Simulation summary

Ti2Cr (Cmcm) by r2SCAN meta-GGA → main component V_zz of the EFG tensor at Cr 0.74 ×10²¹ V/m², electric field gradient asymmetry η at the chromium nucleus 0.42, unsigned quadrupole coupling constant (QCC) of Cr 2.69 MHz, highest ν_NQR(Cr) 1.38 MHz